Simulation summary

r2SCAN with HSE06 band edges run on barium hexafluorogermanate (R-3m, No. 166), vacant F site (Va_F) finished: PL FWHM (300 K, hole capture, initial charge 0) = 0.98 eV